Simulation summary

We ran DFT (r2SCAN) on Y5Sc4In4 intermetallic (I4/m) and found that its absorption of a small sphere in water (400 to 700 nm) is 24 μm²/μm³ and its absorption of a small sphere in water (700 to 1350 nm) is 5.5 μm²/μm³.

We ran DFT (r2SCAN) on LiHfPtIn intermetallic (F-43m) and found that its nearest neighbours (Hf–Pt) is 2.80 Å, its nearest neighbours (Li–Hf) is 2.80 Å and its nearest neighbours (Pt–In) is 2.80 Å.

We ran r2SCAN+U on Mg2Mn3O8 (C2/m) (at 600 K) and found that its frequency below which heat is carried in 100 nm grains (50%) is 119 cm-1 and its frequency below which heat is carried in 100 nm grains (90%) is 281 cm-1.

When a F_{S} center in CdBeS2 (cadmium beryllium sulfide) (I-42d) (in the growth environment that most promotes this defect) is calculated with r2SCAN with HSE06 band edges (remark: further charges may be stable), the formation energy with Fermi level in mid gap is 1.58 eV.

When SnPbGe2 (tin lead germanide) (Pmc2_1) (-0.8% (001) biaxial strain) is calculated with DFT (r2SCAN), the volume is 29.9 Å³/atom.

We ran hybrid DFT (HSE06) on zinc-blende GaN (F-43m) (-2.4% biaxial strain in the (001) plane, other dimensions held) and found that its calculated smallest direct gap is 3.325 eV. Measurements on unstrained GaN (zincblende, F-43m) find a band gap of 3.28 eV.

When Sc4InN2S (P-6m2) is calculated with DFT (r2SCAN), the nearest neighbours (Sc–N) is 2.25 Å, the nearest neighbours (Sc–S) is 2.60 Å and the nearest neighbours (Sc–In) is 3.13 Å.

We ran r2SCAN+rVV10 on K2TlHgBr5 (potassium thallium mercury bromide) (Cmc2_1) and found that its field gradient Vzz (Tl) is -13.5 ×10²¹ V/m² and its field gradient's asymmetry (Tl) is 0.69.

When Rb2KGaBi2 (Ibam) is calculated with hybrid DFT (HSE06), the calculated band gap is 0.60 eV.

We ran DFT (r2SCAN) on MgPd3As (magnesium palladium arsenide) (C2/m) and found that its volume is 15.6 Å³/atom.

We ran DFT (r2SCAN) on orthorhombic BaF2 and found that its gap slope with pressure is 21.7 meV/GPa, its calculated gap slope with log volume is -1.30 eV, its calculated least direct gap slope with log volume is -1.30 eV and its hydrostatic bulk modulus is 59.9 GPa. Experimentally, BaF2 (Pnma) has a bulk modulus of 79 GPa (PbCl2 type).

We ran r2SCAN+rVV10 on GeH3Cl (Cmc2_1) and found that its electrons per atom (filled shells, Ge 4s) is 1.1, its band centre from the valence band top (filled shells, Ge 4s) is -7.68 eV, its electrons per atom (filled shells, Ge 4p) is 2.3, its band centre from the valence band top (filled shells, Ge 4p) is -2.48 eV, its electrons per atom (filled shells, H 1s) is 1.0 and its band centre from the valence band top (filled shells, H 1s) is -2.98 eV.

When LaHf6N9 (lanthanum hafnium nitride) (P-31m) is calculated with DFT-PBEsol, the calculated band gap with spin-orbit coupling is 1.49 eV.

When Ti2SnS3Se3 (P3m1) (uniaxially strained by -1.5% along [1-100]) is calculated with BEEF-vdW, the volume is 24.0 Å³/atom.

We ran r2SCAN shifted to the HSE06 gap with spin–orbit coupling on LiNbI6 (C2/m) and found that its refractive index at long wavelengths is 3.10, its electronic permittivity is 9.59, its refractive index at 589 nm is 2.72, its birefringence at long wavelengths is 0.279, its birefringence at 589 nm is 0.663 and its onset of direct absorption at 1 per μm is 0.86 eV.

We ran PBEsol+DMFT on Mn3Ge (manganese germanide) (R-3m) and found that its largest lasting moment of a d shell in the paramagnet is 2.821 μB and its largest instantaneous moment of a d shell is 3.190 μB.